crystal & symmetry & functional & result \\
\hline
CuMn(PO₄)₂ & P2₁/m & r2SCAN+U & mean vibrational wavenumber of the Cu sublattice 256 1/cm; mean vibrational wavenumber of the Mn sublattice 252 1/cm; mean vibrational wavenumber of the P sublattice 608 1/cm; mean vibrational wavenumber of the O sublattice 510 1/cm \\
Zn₂VO₄ & Imma & r2SCAN+U & mean vibrational wavenumber of the Zn sublattice 178 1/cm; mean vibrational wavenumber of the V sublattice 288 1/cm; mean vibrational wavenumber of the O sublattice 440 1/cm \\
WZ gallium(III) arsenide & - & r²SCAN & mean vibrational wavenumber of the Ga sublattice 175 1/cm; mean vibrational wavenumber of the As sublattice 187 1/cm \\
InSbS₄ & P2/m & r2SCAN+rVV10 & mean vibrational wavenumber of the In sublattice 121 1/cm; mean vibrational wavenumber of the Sb sublattice 148 1/cm; mean vibrational wavenumber of the S sublattice 242 1/cm \\
Pd₂₁Ge₈ & I4₁/a & r²SCAN & mean vibrational wavenumber of the Pd sublattice 129 1/cm; mean vibrational wavenumber of the Ge sublattice 164 1/cm \\
Ba₄GaSbO₈ & Cmmm & r²SCAN & mean vibrational wavenumber of the Ba sublattice 111 1/cm; mean vibrational wavenumber of the Ga sublattice 200 1/cm; mean vibrational wavenumber of the Sb sublattice 243 1/cm; mean vibrational wavenumber of the O sublattice 367 1/cm \\
η-Nb₃Cr₃C & - & r²SCAN & mean vibrational wavenumber of the Nb sublattice 195 1/cm; mean vibrational wavenumber of the Cr sublattice 236 1/cm; mean vibrational wavenumber of the C sublattice 610 1/cm \\
Na₃ErCl₆ & P2₁/c & r2SCAN+rVV10 & mean vibrational wavenumber of the Na sublattice 140 1/cm; mean vibrational wavenumber of the Er sublattice 109 1/cm; mean vibrational wavenumber of the Cl sublattice 153 1/cm \\
Al₂Se₂S & I4₁md & r2SCAN+rVV10 & mean vibrational wavenumber of the Al sublattice 316 1/cm; mean vibrational wavenumber of the Se sublattice 155 1/cm; mean vibrational wavenumber of the S sublattice 215 1/cm \\
Ca₂MoO₅ & C2 & r²SCAN & mean vibrational wavenumber of the Ca sublattice 227 1/cm; mean vibrational wavenumber of the Mo sublattice 278 1/cm; mean vibrational wavenumber of the O sublattice 426 1/cm \\
CsAuTe & Pmma & r2SCAN+rVV10 & mean vibrational wavenumber of the Cs sublattice 53 1/cm; mean vibrational wavenumber of the Au sublattice 71 1/cm; mean vibrational wavenumber of the Te sublattice 100 1/cm \\
Na3Mg2UTe6 & C2/m & r2SCAN+rVV10 & mean vibrational wavenumber of the Na sublattice 136 1/cm; mean vibrational wavenumber of the Mg sublattice 166 1/cm; mean vibrational wavenumber of the U sublattice 97 1/cm; mean vibrational wavenumber of the Te sublattice 90 1/cm \\
CdIn4As4Se & R3m & r2SCAN+rVV10 & mean vibrational wavenumber of the Cd sublattice 97 1/cm; mean vibrational wavenumber of the In sublattice 122 1/cm; mean vibrational wavenumber of the As sublattice 172 1/cm; mean vibrational wavenumber of the Se sublattice 144 1/cm \\
K2NiF4-type C2S & - & r²SCAN & mean vibrational wavenumber of the Ca sublattice 239 1/cm; mean vibrational wavenumber of the Si sublattice 487 1/cm; mean vibrational wavenumber of the O sublattice 465 1/cm \\
chalcopyrite copper indium sulfide & I4̄2d & r²SCAN & mean vibrational wavenumber of the Cu sublattice 109 1/cm; mean vibrational wavenumber of the In sublattice 123 1/cm; mean vibrational wavenumber of the S sublattice 263 1/cm \\
CaLa₂SnO₆ & R3̄ & r²SCAN & mean vibrational wavenumber of the Ca sublattice 267 1/cm; mean vibrational wavenumber of the La sublattice 121 1/cm; mean vibrational wavenumber of the Sn sublattice 218 1/cm; mean vibrational wavenumber of the O sublattice 375 1/cm \\
SrCaZnSbAs & Cmc2₁ & r2SCAN+rVV10 & mean vibrational wavenumber of the Sr sublattice 102 1/cm; mean vibrational wavenumber of the Ca sublattice 186 1/cm; mean vibrational wavenumber of the Zn sublattice 128 1/cm; mean vibrational wavenumber of the Sb sublattice 110 1/cm; mean vibrational wavenumber of the As sublattice 143 1/cm \\
FeGaIrO₆ & P3̄1c & r2SCAN+U & mean vibrational wavenumber of the Fe sublattice 201 1/cm; mean vibrational wavenumber of the Ga sublattice 221 1/cm; mean vibrational wavenumber of the Ir sublattice 206 1/cm; mean vibrational wavenumber of the O sublattice 467 1/cm \\
tugtupite (Na₄BeAlSi₄O₁₂Cl) & - & r²SCAN & mean vibrational wavenumber of the Na sublattice 184 1/cm; mean vibrational wavenumber of the Be sublattice 673 1/cm; mean vibrational wavenumber of the Al sublattice 488 1/cm; mean vibrational wavenumber of the Si sublattice 605 1/cm; mean vibrational wavenumber of the O sublattice 521 1/cm; mean vibrational wavenumber of the Cl sublattice 125 1/cm \\
Y₆AsO₁₂ & R3̄ & r²SCAN & mean vibrational wavenumber of the Y sublattice 173 1/cm; mean vibrational wavenumber of the As sublattice 276 1/cm; mean vibrational wavenumber of the O sublattice 404 1/cm \\
HfFeRhAl & F4̄3m & r²SCAN & average phonon wavenumber 210 1/cm; first-moment Debye temperature 403 K; widest gap in the phonon density of states 42 1/cm; zero-point energy (ZPE) 39.1 meV per atom; cV(298 K) 0.250 kJ/(kg K) \\
KMn(CN)₃ & P2₁/c & r²SCAN & mean vibrational wavenumber of the K sublattice 91 1/cm; mean vibrational wavenumber of the Mn sublattice 248 1/cm; mean vibrational wavenumber of the C sublattice 701 1/cm; mean vibrational wavenumber of the N sublattice 528 1/cm \\
Bi2O2Se & C2/c & r2SCAN+rVV10 & mean vibrational wavenumber of the Bi sublattice 91 1/cm; mean vibrational wavenumber of the O sublattice 337 1/cm; mean vibrational wavenumber of the Se sublattice 109 1/cm \\
Ba(NO3)Cl & Pnma & r²SCAN & mean vibrational wavenumber of the Ba sublattice 82 1/cm; mean vibrational wavenumber of the N sublattice 936 1/cm; mean vibrational wavenumber of the Cl sublattice 158 1/cm; mean vibrational wavenumber of the O sublattice 464 1/cm \\
Cr₄SnSe₈ & F4̄3m & r²SCAN & mean vibrational wavenumber of the Cr sublattice 216 1/cm; mean vibrational wavenumber of the Sn sublattice 138 1/cm; mean vibrational wavenumber of the Se sublattice 149 1/cm \\
NaAcS₂ & I4₁/amd & r2SCAN+rVV10 & mean vibrational wavenumber of the Na sublattice 129 1/cm; mean vibrational wavenumber of the Ac sublattice 88 1/cm; mean vibrational wavenumber of the S sublattice 192 1/cm \\
cesium hexafluoroniobate & R3̄ & r²SCAN & mean vibrational wavenumber of the Cs sublattice 56 1/cm; mean vibrational wavenumber of the Nb sublattice 263 1/cm; mean vibrational wavenumber of the F sublattice 283 1/cm \\
YCuZnAs₂ & P3m1 & r²SCAN & mean vibrational wavenumber of the Y sublattice 137 1/cm; mean vibrational wavenumber of the Cu sublattice 109 1/cm; mean vibrational wavenumber of the Zn sublattice 132 1/cm; mean vibrational wavenumber of the As sublattice 171 1/cm \\
Na₂BeB₂O₅ & C2/c & r²SCAN & mean vibrational wavenumber of the Na sublattice 194 1/cm; mean vibrational wavenumber of the Be sublattice 677 1/cm; mean vibrational wavenumber of the B sublattice 923 1/cm; mean vibrational wavenumber of the O sublattice 526 1/cm \\
NiSbAsO6 & P-31c & r2SCAN+U & mean vibrational wavenumber of the Ni sublattice 185 1/cm; mean vibrational wavenumber of the Sb sublattice 243 1/cm; mean vibrational wavenumber of the As sublattice 317 1/cm; mean vibrational wavenumber of the O sublattice 508 1/cm \\
BaSc₂F₈ & C2/m & r²SCAN & mean vibrational wavenumber of the Ba sublattice 110 1/cm; mean vibrational wavenumber of the Sc sublattice 281 1/cm; mean vibrational wavenumber of the F sublattice 296 1/cm \\
Tl₂PbHfS₄ & C2/c & r2SCAN+rVV10 & mean vibrational wavenumber of the Tl sublattice 45 1/cm; mean vibrational wavenumber of the Pb sublattice 63 1/cm; mean vibrational wavenumber of the Hf sublattice 105 1/cm; mean vibrational wavenumber of the S sublattice 212 1/cm \\